{"compound": "NaTlCaCl6", "space_group": "P-31c", "method": "HSE", "calculated least direct gap [eV]": 3.66, "calculated band gap with spin-orbit coupling [eV]": 3.67, "calculated least direct gap with spin-orbit coupling [eV]": 3.67}
{"compound": "tetragonal SnF4(001) on SiC(110) (F-43m)", "method": "r2SCAN+rVV10 with HSE06 band edges", "valence offset (film less substrate) [eV]": -4.13, "conduction offset (film less substrate) [eV]": -0.806}
{"compound": "CaMg5Au2", "space_group": "Immm", "method": "r²SCAN", "plasma frequency [eV]": 5.85, "rms Fermi velocity [×10⁵ m/s]": 8.37, "resistivity times mean free path [×10⁻¹⁶ Ω m²]": 12.5, "lowest plasma frequency [eV]": 5.69, "highest plasma frequency [eV]": 6.13, "resistivity times mean free path along best axis [×10⁻¹⁶ Ω m²]": 11.3}
{"compound": "Ta2W3Mo", "space_group": "Cmmm", "method": "r²SCAN", "reflectance (450 nm) [%]": 53, "reflectance (550 nm) [%]": 53, "reflectance (633 nm) [%]": 59, "reflectance (650 nm) [%]": 61}
{"compound": "FeCoNiIr", "space_group": "Pmmm", "method": "r²SCAN", "states at the Fermi level per eV per atom of its element (Fe 3d)": 0.48, "states at the Fermi level per eV per atom of its element (Co 3d)": 0.85, "states at the Fermi level per eV per atom of its element (Ni 3d)": 0.72, "states at the Fermi level per eV per atom of its element (Ir 5d)": 0.80}
{"compound": "HgNbO2", "space_group": "P-6m2", "method": "r²SCAN", "shear modulus [GPa]": 29, "Young's modulus [GPa]": 78}
{"compound": "LiZn2GaS4", "space_group": "I-42m", "method": "HSE", "elastic Debye temperature [K]": 357.2}
{"compound": "Li5UO6", "space_group": "C2/m", "method": "r²SCAN", "sizes of spin moments (with spin-orbit coupling, O) [μB]": 0.06, "net spin moment (with spin-orbit coupling) [μB per formula unit]": 0.42}